First-principles data

CaRhCl6 (R-3); SevenNet-l3i5 (machine-learned potential); unit cell volume (hexagonal axes, 24 atoms) 605.3 Å³; volume per atom 25.22 Å³
Ba2SeS5 (C2); PBEsol; unit cell volume 440.9 Å³; number of formula units Z 2
KIrTe2 (P-3m1); SevenNet-l3i5 (machine-learned potential); unit cell volume (Z = 1) 115.8 Å³; volume per atom 28.94 Å³
inverse spinel Cd2SnO4 (Imma); PET-OMAD-S (machine-learned potential); unit cell volume 391.9 Å³; number of formula units Z 4; volume per atom 14.00 Å³
TiRu5 (P-62m); HSE06; unit cell volume (6 atoms) 81.56 Å³; volume per atom 13.59 Å³
Ca2LaC2 (R-3m); rVV10; unit cell volume (hexagonal axes, Z = 3) 365.9 Å³
AgBiTe2 (R-3m); r2SCAN+rVV10; unit cell volume (hexagonal axes) 348.4 Å³; number of formula units Z 3; volume per atom 29.03 Å³
Ag2MnSiSSe3 (Cm); PBEsol; unit cell volume (16 atoms) 367.8 Å³
PrGa6 (P4/nbm); r2SCAN; unit cell volume (14 atoms) 278.2 Å³
La4Pb3 (I-43d); r2SCAN; unit cell volume 978.0 Å³; number of atoms in the cell 28
B4N3P (P3m1); PBEsol; unit cell volume 57.06 Å³; number of atoms in the cell 8
Ta2TiMo5 (I4/mmm); MS-PBEl; unit cell volume 256.7 Å³; number of formula units Z 2
HgCdSe2 (P3m1); PET-OMAD-S+D3(BJ) (machine-learned potential); unit cell volume 110.2 Å³; number of formula units Z 1
Ti2Co3IrPt2 (C2/m); PBEsol; unit cell volume 208.3 Å³; number of formula units Z 2
SnHfSi2O8 (Imm2); SevenNet-0+D3(BJ) (machine-learned potential); unit cell volume 243.3 Å³; number of atoms in the cell 24
Zr2Ti2Ge3 (C2/m); r2SCAN; unit cell volume 285.2 Å³; number of formula units Z 2
CaNi4O6 (Cmcm); r2SCAN; unit cell volume (44 atoms) 427.7 Å³; volume per atom 9.720 Å³
Ga2AlS3Cl3 (Pc); PBE; unit cell volume 519.7 Å³; number of atoms in the cell 18
CdSnSbBi (R3m); PET-OMat-S (machine-learned potential); unit cell volume (hexagonal axes, 12 atoms) 458.6 Å³; volume per atom 38.22 Å³
CdZn4S5 (I-4); PBE; unit cell volume 424.2 Å³; number of formula units Z 2; volume per atom 21.21 Å³
SrRh3Al2 (P6/mmm); r2SCAN; unit cell volume (Z = 1) 105.5 Å³
Na2Hg2S3 (I213); r2SCAN+rVV10; unit cell volume (Z = 4) 852.6 Å³
AgAsSe2 (R-3m); r2SCAN+rVV10; unit cell volume (hexagonal axes) 253.5 Å³; number of atoms in the cell 12; volume per atom 21.13 Å³
Ti6InBi (Amm2); r2SCAN; unit cell volume (16 atoms) 296.3 Å³; volume per atom 18.52 Å³
K2MgGeCl6 (R-3); PBEsol; unit cell volume (hexagonal axes, Z = 3) 764.7 Å³
Zr4Nb4Al3Ga (Amm2); SOGGA11; unit cell volume (24 atoms) 469.3 Å³
YFeSi (Pnma); r2SCAN; unit cell volume (Z = 4) 216.1 Å³
Bi3SbS4Br4 (P1); rVV10; unit cell volume (12 atoms) 341.8 Å³
Ti2VW (Fm-3m); r2SCAN+D3(BJ); unit cell volume 249.9 Å³; number of formula units Z 4
CaSc2Cu4Si4 (Immm); r2SCAN; unit cell volume (22 atoms) 343.6 Å³
B2 NiGa (Pm-3m); rSCAN; unit cell volume (2 atoms) 23.80 Å³
CaZn2As2 (P-3m1); PET-MAD-S 1.6 (machine-learned potential); unit cell volume (5 atoms) 104.2 Å³